Computed values

indium antimonide (InSb) in P21/m
functional: BEEF-vdW
unit-cell volume: 119.1 Å³
number of formula units Z: 2